Calculated properties

- UPbNa₂Br₈ (P2/m): r2SCAN+U electron effective mass for density of states calculations 8.6 m₀, NC (300 K) 6.3e+20 cm^-3, energy separation to the next conduction band of the same spin 0.00 eV, spin splitting between the conduction band edges 0.97 eV, hole mass 0.83 m₀, effective hole mass for density of states calculations 2.1 m₀
- orthorhombic Nb₂Ni₄O₉ (Pbcn), neutral oxygen vacancy defect: r2SCAN+U total magnetic moment change ΔM upon vacancy formation 0.00 Bohr magnetons
- Ge₃Bi₂Te₆ (R3m), uniaxial [112̄0] strain of +0.75%: r2SCAN+rVV10 near-Fermi-level density of states (DOS, window half-width ≈ 0.4 eV) 0.239 states/eV per atom, elastic strain energy 0.235 meV/atom, uniaxial stress (+ tensile, − compressive) 0.354 GPa
- Pt₉NiHf₂ (P4/mmm): DFT (r2SCAN) EFG asymmetry parameter η at the Hf site 0.07
- WSrN₃ (P1): DFT (r2SCAN) (remark: signs depend on the cell's orientation) piezoelectric charge coefficient d31 2.6 pC/N, piezoelectric charge coefficient d32 -3.1 pC/N, piezoelectric charge coefficient d33 8.3 pC/N, piezoelectric charge coefficient d34 -14.7 pC/N, piezoelectric charge coefficient d35 -11.1 pC/N, piezoelectric charge coefficient d36 5.4 pC/N
- ZrNb5C5 (C2/m): DFT (r2SCAN) G-modulus 166 GPa, elastic modulus 409 GPa
- PdSr (Pnma): DFT (r2SCAN) partial DOS of Sr 4d states at EF per eV and Sr atom 0.15, partial DOS of Pd 4d states at EF per eV and Pd atom 0.065
- SrAu3Al3 (Pmmn): DFT (r2SCAN) worst-axis ρ0λ 31.7 ×10⁻¹⁶ Ω m²
- WO₃ (Fd3̄m): hybrid DFT (HSE06) calculated minimum direct band gap 4.27 eV; vs experiment: WO3 (P21/c): smallest direct gap 3.5 eV (direct optical gap, photoelectrochemical)
- platinum(111) on a Ba₅Ta₄O₁₅(0001) substrate: r2SCAN+rVV10 (remark: this method failed a lab check: work of separation) work per unit area to separate the interface into two free surfaces 0.793 J/m^2
- Al₂Ni₂Si (P3̄m1): DFT (r2SCAN) mean ε2 over 800–2500 nm (interband only, no Drude term) 12
- BeTe (F-43m), Sb on Te's site: r2SCAN with HSE06 band edges (remark: further charges may be stable) number of unpaired electrons in the 0 charge state 1, number of unpaired electrons in the -1 charge state 0.00